r2SCAN predicts that SrPtTl₂ (#63) has a heat of formation of -0.54 eV per atom.